* orthorhombic SnGa2AuSr in Imm2, no. 44: DFT (r2SCAN) N(EF) with SOC 0.30 per eV per atom
* monoclinic InTe2 in C2/m, no. 12: r2SCAN+rVV10 elastic tensor component C46 -0.1 GPa
* orthorhombic Cd2AcLiO4 in Cmcm, no. 63: r2SCAN shifted to the HSE06 gap threshold energy for direct absorption of 1 per micrometer 3.29 eV, calculated absorption onset relative to the band gap 0.55 eV, threshold energy for direct absorption of 10 per micrometer 3.99 eV, direct contribution to the absorption coefficient at 589 nm 0.00 per μm, ideal solar conversion efficiency of a 0.5 micron thick PV cell without phonon-assisted absorption 2.0 %
* tetragonal InPd3Mg4 in P4/mmm, no. 123: DFT-PBEsol (remark: without LO-TO splitting) ω_max(Γ) 293 cm^-1
* tetragonal TaRb2SBr5 in I4mm, no. 107: DFT (r2SCAN) volumetric mass density 4.413 g cm⁻³, nearest-neighbor distance averaged over all atoms 2.758 Å, cell length a 7.379 Å, lattice parameter c 10.83 Å, mean distance between the rubidium site and the 12 closest atoms 3.739 Å
* amorphous Hf60Si40 oxynitride with 50% N: r2SCAN+rVV10 (remark: a learned potential made the glass) average Hf Born effective charge Z* 4.68 e, average N Born effective charge Z* -2.82 e, average O Born effective charge Z* -2.37 e, average Si Born effective charge Z* 3.40 e
* trigonal In2Te in P-3m1, no. 164: r2SCAN+rVV10 elastic tensor component C11 54.0 GPa, elastic tensor component C12 6.0 GPa, elastic tensor component C13 30.6 GPa, elastic tensor component C33 51.0 GPa, elastic tensor component C44 28.8 GPa, elastic tensor component C14 -15.2 GPa
* rhombohedral NiSiB2O6 in R-3, no. 148: r2SCAN+U r.m.s. amplitude of thermal vibration of O along the c-axis at T = 298 K 0.069 Å, u_rms,⊥c(O, 298 K) 0.056 Å
* trigonal In2Au5Sb2(10-11) surface in P-3m1, no. 164, film thickness 13.7 Å: DFT-PBEsol surface energy per unit area 0.43 J/m2
* rhombohedral NbCa3O6 in R-3, no. 148: DFT (r2SCAN) (remark: has imaginary modes; may be too low, without LO-TO splitting) maximum phonon frequency 721 cm^-1
* cubic CuAuYMg in F-43m, no. 216: DFT-PBEsol (remark: doubtful: two programs disagree under PBEsol) λe-ph 0.705
* Li2TlAsS4 in I-42m: hybrid DFT (HSE06) average electron effective mass 0.79 m_0